At the r2SCAN level, WZrGe2Si2 [Amm2] shows a volume of the conventional unit cell of 375.4 Å³ and a number of formula units Z of 4.
According to OFR2, Cu3Sn [I4/mmm] has a volume of the conventional unit cell of 110.5 Å³ and a number of atoms in the cell of 8.
According to r²SCAN+rVV10, Tm2GeTe4 [P2/c] has a volume of the conventional unit cell (28 atoms) of 876.4 Å³ and a volume per atom of 31.30 Å³.
According to CHGNet 0.3.0 (machine-learned potential), BaTaO3 [Pm-3m] has a volume of the conventional unit cell (5 atoms) of 70.56 Å³.
At the MACE-MPA-0 (machine-learned potential) level, GaScO3 [R3] shows a volume of the conventional unit cell (hexagonal axes, 30 atoms) of 343.1 Å³.
At the r2SCAN level, V2Si4O13 [P1] shows a volume of the conventional unit cell of 303.1 Å³ and a number of atoms in the cell of 19.
At the r²SCAN+rVV10 level, InTaCl6 [C2/c] shows a volume of the conventional unit cell (32 atoms) of 825.9 Å³.
At the LDA level, cesium monoantimonide [F-43m] shows a volume of the conventional unit cell of 591.4 Å³ and a number of formula units Z of 4.
At the MACE-MPA-0 (machine-learned potential) level, Cs4TeSe5 [Cm] shows a volume of the conventional unit cell of 837.2 Å³ and a number of atoms in the cell of 20.
According to MACE-MPA-0 (machine-learned potential), cubic perovskite barium ruthenate has a volume of the conventional unit cell of 67.10 Å³, a number of formula units Z of 1 and a volume per atom of 13.42 Å³.
At the PBEsol level, SrPdSb [P63/mmc] shows a volume of the conventional unit cell (6 atoms) of 158.4 Å³.
At the r2SCAN level, Pt5GaAl2 [Pbam] shows a volume of the conventional unit cell (Z = 2) of 234.1 Å³.
According to r²SCAN+U+rVV10, MgHfCl6 [P-31c] has a volume of the conventional unit cell of 402.2 Å³, a number of atoms in the cell of 16 and a volume per atom of 25.14 Å³.
At the AM05 level, SrFe2As2 [I4/mmm] shows a volume of the conventional unit cell (Z = 2) of 173.5 Å³.
At the r2SCAN level, Ta3CrRu4 [Im-3m] shows a volume of the conventional unit cell (16 atoms) of 244.8 Å³.
At the r²SCAN+rVV10 level, Tl3SCl [C2/m] shows a volume of the conventional unit cell of 596.6 Å³ and a number of formula units Z of 4.
At the PBEsol level, BaLiSi [P63/mmc] shows a volume of the conventional unit cell of 164.4 Å³ and a number of atoms in the cell of 6.
At the r2SCAN level, L12 Ni3Ge shows a volume of the conventional unit cell of 44.08 Å³ and a number of atoms in the cell of 4.
According to r²SCAN+rVV10, La2NiBi4 [P-4m2] has a volume of the conventional unit cell of 204.6 Å³, a number of atoms in the cell of 7 and a volume per atom of 29.23 Å³.
According to r2SCAN, ScHfZr2Ni2 [Cmmm] has a volume of the conventional unit cell of 439.4 Å³ and a number of atoms in the cell of 24.
According to r²SCAN+rVV10, Pr5Ru2O12 [C2/m] has a volume of the conventional unit cell (38 atoms) of 560.1 Å³.
According to PET-OMat-S+D3(BJ) (machine-learned potential), WSeTe [Pm] has a volume of the conventional unit cell (12 atoms) of 270.1 Å³.
According to r²SCAN+rVV10, Cs5I4Br [Immm] has a volume of the conventional unit cell of 932.4 Å³, a number of atoms in the cell of 20 and a volume per atom of 46.62 Å³.
At the HSE06 level, RaAs2O6 [P-31m] shows a volume of the conventional unit cell of 125.7 Å³ and a number of formula units Z of 1.